Computed values

[MS1] KCd2InTe4 in I-42m: unit cell volume (16 atoms) = 633.2 Å³
[PBE] ZnSc2PbO6 in P-6m2: unit cell volume (Z = 1) = 129.6 Å³, volume per atom = 12.96 Å³
[r2SCAN] InTaO4 in Pnc2: unit cell volume = 146.0 Å³, number of formula units Z = 2, volume per atom = 12.17 Å³
[HSEsol+SOC] Ta8AlGaGe2 in P422: unit cell volume = 197.5 Å³, number of formula units Z = 1, volume per atom = 16.46 Å³
[r2SCAN+rVV10] KVBrCl6 in C2: unit cell volume (Z = 2) = 518.6 Å³
[r2SCAN+rVV10] TiTa2NbN4 in P2/m: unit cell volume = 83.09 Å³, number of formula units Z = 1
[rev-vdW-DF2] SbSc3Se6 in P21/m: unit cell volume = 473.0 Å³, number of atoms in the cell = 20, volume per atom = 23.65 Å³
[SevenNet-0 (machine-learned potential)] LaAuAl3 in I4mm: unit cell volume = 210.7 Å³, number of atoms in the cell = 10, volume per atom = 21.07 Å³
[r2SCAN] CaMg2F6 in P42/mnm: unit cell volume = 222.8 Å³, number of formula units Z = 2, volume per atom = 12.38 Å³
[HSE12s] ordered Ta0.5Nb0.5Pt in C2/m: unit cell volume = 256.2 Å³, number of atoms in the cell = 16, volume per atom = 16.01 Å³
[PBEsol] MoTi3V2N6 in Pmm2: unit cell volume = 109.5 Å³, number of atoms in the cell = 12
[AM05] TaCu5Al4 in P4/mmm: unit cell volume (10 atoms) = 131.6 Å³
[r2SCAN] Cd3ZnS4 in Pm: unit cell volume = 191.0 Å³, number of formula units Z = 1, volume per atom = 23.87 Å³
[r2SCAN] V2Pd3Zn in P4/mmm: unit cell volume = 83.70 Å³, number of atoms in the cell = 6, volume per atom = 13.95 Å³
[PBE] BaCoSi in P21/c: unit cell volume = 602.9 Å³, number of formula units Z = 8, volume per atom = 25.12 Å³
[PBE] tetragonal YNbO4: unit cell volume = 304.1 Å³, number of atoms in the cell = 24
[r2SCAN] NaLiSr2H6 in Fm-3m: unit cell volume = 489.2 Å³, number of formula units Z = 4
[PBE] cubic SrMoO3 in Pm-3m: unit cell volume = 63.83 Å³, number of atoms in the cell = 5
[r2SCAN] Zr3Ta2Si3C in P63/mcm: unit cell volume (18 atoms) = 286.7 Å³, volume per atom = 15.93 Å³
[PET-OMat-S (machine-learned potential)] Ni3PdAl4Pb4 in P-43m: unit cell volume = 235.2 Å³, number of atoms in the cell = 12
[rev-vdW-DF2] BaPdAsO6 in P312: unit cell volume = 130.4 Å³, number of atoms in the cell = 9, volume per atom = 14.49 Å³
[r2SCAN+rVV10] Zn3AlAs3 in P4/nmm: unit cell volume = 288.3 Å³, number of formula units Z = 2, volume per atom = 20.59 Å³
[r2SCAN] SrMg4Sn2 in P42/mnm: unit cell volume = 368.3 Å³, number of formula units Z = 2
[MACE-MPA-0+D3(BJ) (machine-learned potential)] MgHg3ZnTe5 in R3m: unit cell volume (hexagonal axes) = 1004 Å³, number of formula units Z = 3
[MACE-MPA-0 (machine-learned potential)] NiAs-type NiSe: unit cell volume (4 atoms) = 62.36 Å³
[PBE] TiSe in Pnma: unit cell volume (8 atoms) = 140.9 Å³
[r2SCAN] CaNiF6 in R-3: unit cell volume (hexagonal axes) = 306.2 Å³, number of formula units Z = 3, volume per atom = 12.76 Å³
[optB88-vdW] CdZnSi in P-6m2: unit cell volume (Z = 3) = 178.4 Å³, volume per atom = 19.82 Å³
[r2SCAN] Mg2AlB4O in R-3m: unit cell volume (hexagonal axes, Z = 3) = 216.7 Å³
[r2SCAN+rVV10] Tl3ZnBr5 in I4/mcm: unit cell volume (Z = 4) = 1105 Å³
[r2SCAN] Cs2FeInF6 in Fm-3m: unit cell volume (40 atoms) = 768.4 Å³, volume per atom = 19.21 Å³
[rVV10] SnReS2Se2 in C2/m (remark: doubtful: it relaxed to a cell whose proportions differ from the given one's by over 8%): unit cell volume (Z = 2) = 280.0 Å³